Calculated properties

crystal & space group & theory & remark & enthalpy of mixing ΔH$_{mix}$ from the P1 end members Mg$_2$Zn$_4$Se$_4$STe and Cd$_2$Zn$_4$Se$_4$STe [meV atom⁻¹] \\
\hline
CdMgSSe$_4$TeZn$_4$ & P1 & HSE06 & doubtful: it includes the strain energy of another functional's geometry & 2.894 \\